Calculated properties

Calculations on Ti substituting for Fe in LiLa2FeO6 [R-3] (1 in 4) with DFT-PBEsol (remark: not the ground state) yield a substitution energy of -3.9 eV.
Calculations on KCuF6 [R-3] with PET-MAD-S 1.6 (machine-learned potential) yield a C<sub>44</sub> of 4.62 GPa, an isotropic Poisson ratio (VRH) of 0.356, a polycrystalline longitudinal sound velocity of 3.214 km s⁻¹, a speed of sound (shear waves, polycrystal) of 1.519 km s⁻¹ and a Debye temperature from elastic constants of 213.2 K.
With revTPSS, we obtain for Mo<sub>2</sub>HfSi<sub>2</sub>C<sub>5</sub> [P3m1, trigonal] an electronic density of states near the Fermi level (within about 0.2 eV) of 0.211 states/eV per atom.
With DFT-r2SCAN, we obtain for the (110) surface of CuTa2O6 [P42/mnm] (ending in 3 O over Cu2Ta4O6) a work function of 6.3 eV.
With r²SCAN with HSE06 band edges, we obtain for a P-for-N substitution (P<sub>N</sub>) in alpha-SrCN<sub>2</sub> (site 4c at 0.42 0.25 0.32, in the growth that favours it most) (remark: further charges may be stable) a defect formation energy ΔH<sub>D</sub>,q (q = +1, E<sub>F</sub> = E<sub>V</sub>) of 0.64 eV and a defect formation energy ΔH<sub>D</sub>,q (q = 0, E<sub>F</sub> = E<sub>V</sub>) of 1.65 eV.
With r²SCAN+U, we obtain for a random alloy of Fe<sub>0.5</sub>In<sub>0.5</sub>PO<sub>4</sub> [Cmcm, orthorhombic] an average magnitude of the local Fe spin moment (atomic spheres) of 4.00 Bohr magnetons.
Calculations on perovskite ErLaO<sub>3</sub> with DFT-r2SCAN yield a per-axis rms displacement of La atoms from equilibrium at 0 K of 0.035 Å, a per-axis rms displacement of Er atoms from equilibrium at 0 K of 0.029 Å and a per-axis rms displacement of O atoms from equilibrium at 0 K of 0.061 Å.
With DFT-r2SCAN, we obtain for AgP<sub>3</sub>O<sub>9</sub> [C222<sub>1</sub>, orthorhombic] a hole eff. mass (b direction) of 0.92 m₀, an effective mass of holes in the a direction of 0.98 m₀ and a hole eff. mass (c direction) of 23 m₀.
Calculations on HgP<sub>4</sub>PbSi<sub>2</sub> [I-4] with DFT-PBEsol yield a cell volume per atom of 22 A^3/atom.
Calculations on RhLaSr<sub>3</sub>O<sub>6</sub> [R-3c, rhombohedral] with DFT-r2SCAN yield a K/G of 1.97, a longitudinal speed of sound of 5.52 km s⁻¹, a shear-wave speed c<sub>s</sub> of 3.04 km s⁻¹, a Debye sound velocity v<sub>D</sub> of 3.39 km s⁻¹, a Debye temperature of 411 K and a minimum lattice thermal conductivity of 1.1 W m⁻¹ K⁻¹.
With r²SCAN+rVV10 with HSE06 band edges, we obtain for Cs vacancy in Cs3Pr2PmS6 [C2/m] (site 4g at 0 0.33 0) (remark: further charges may be stable) a N<sub>unpaired</sub> (q = 0) of 1 and a N<sub>unpaired</sub> (q = -1) of 0.00.
Calculations on Rb<sub>2</sub>GeBr<sub>2</sub>I<sub>2</sub> [I4/mmm, tetragonal] with DFT-HSE06 yield a lattice parameter a of 5.536 Å, a lattice parameter c of 18.50 Å, a ρ<sub>calc</sub> of 3.851 g/cm^3, a nearest-neighbor distance averaged over all atoms of 3.109 Å, a minimum first-shell distance around Ge of 2.768 Å and a maximum first-shell bond length around germanium of 3.011 Å.
Calculations on GaAu<sub>2</sub>AgBa [I-4m2, tetragonal] with DFT-r2SCAN yield an interband ε<sub>2</sub> at 3 eV of 5.3 and an interband ε<sub>2</sub> at 5 eV of 5.0.
Calculations on Y2RhBi [P21/m] with r²SCAN+rVV10 yield a rhodium electric field gradient (V<sub>zz</sub>) of 12.5 ×10²¹ V/m², a rhodium electric field gradient (EFG) asymmetry parameter of 0.50, a bismuth electric field gradient (V<sub>zz</sub>) of -8.16 ×10²¹ V/m², a bismuth electric field gradient (EFG) asymmetry parameter of 0.39, an abs(C<sub>Q</sub>) for Bi of 83.2 MHz and a highest ν<sub>NQR</sub>(Bi) of 13.7 MHz.
With r²SCAN+rVV10, we obtain for BiGdTe<sub>3</sub> [R3m, rhombohedral] a formation energy per atom of -0.9 eV per atom.
Calculations on Al3P2As [Cm] with DFT-PBEsol (remark: without LO-TO splitting) yield a highest optical phonon frequency at Γ of 434 1/cm.
Calculations on a Hf-for-Si substitution (Hf<sub>Si</sub>) in melt-quenched amorphous Si<sub>3</sub>N<sub>4</sub> (mean over sites, Fermi level at the valence band's top, against hcp Hf and Si) with DFT-r2SCAN (remark: the same calculation in HSE06 failed its lab check in oxides; a learned potential made the glass) yield a defect formation energy (q = +1) of 0.05 eV, a defect formation energy (q = 0) of 0.10 eV and a defect formation energy (q = -1) of 2.67 eV.
With r²SCAN+U, we obtain for BaMo2O2(P2O7)2 [P21/c] a barium electric field gradient (V<sub>zz</sub>) of -18.8 ×10²¹ V/m², a barium electric field gradient (EFG) asymmetry parameter of 0.92, an abs(C<sub>Q</sub>) for Ba of 107 MHz, a highest ν<sub>NQR</sub>(Ba) of 60.7 MHz, a molybdenum electric field gradient (V<sub>zz</sub>) of 4.48 ×10²¹ V/m² and a molybdenum electric field gradient (EFG) asymmetry parameter of 0.85.
Calculations on AlGa<sub>4</sub>SbAs<sub>4</sub> [R3m, rhombohedral] with DFT-PBEsol (remark: without LO-TO splitting) yield a highest optical phonon frequency at Γ of 339 1/cm.
With HSE06+SOC, we obtain for holes in WO<sub>8</sub>P<sub>2</sub> [Pnma, orthorhombic] (remark: The holes are so heavy that they may hop rather than move in bands, which the calculation assumes) a S at carrier concentration 1e+18 cm⁻³ and T = 900 K of 794 μV/K, a S at carrier concentration 1e+19 cm⁻³ and T = 900 K of 596 μV/K, a S at carrier concentration 1e+20 cm⁻³ and T = 900 K of 398 μV/K and a S at carrier concentration 1e+21 cm⁻³ and T = 900 K of 199 μV/K.
Calculations on C<sub>10</sub>H<sub>11</sub>Cl<sub>2</sub>NO<sub>2</sub> [Pc, monoclinic] with r²SCAN+rVV10 shifted to the HSE06 gap yield a n<sub>∞</sub> of 1.77, an ion-clamped dielectric constant of 3.12, an optical constant n at 589 nm of 1.81, a long-wavelength Δn of 0.198, a birefringence value (Δn) at λ = 589 nm of 0.225 and an Abbe coefficient of 22.
Calculations on Pd8SeS [P-4] (+1.6% uniaxial strain along [100]) with BEEF-vdW yield an electronic density of states near the Fermi level (within about 0.2 eV) of 0.513 states/eV per atom.
Calculations on electrons in Mg<sub>5</sub>TeSe<sub>4</sub> [I-4m2, tetragonal] with HSE06+SOC yield a S at carrier concentration 1e+18 cm⁻³ and T = 300 K of -297 μV/K, a S at carrier concentration 1e+19 cm⁻³ and T = 300 K of -123 μV/K and a S at carrier concentration 1e+20 cm⁻³ and T = 300 K of -31 μV/K.
Calculations on Ni<sub>10</sub>MoV [P-1, triclinic] with MS2 yield a calculated band gap of 0.0 eV.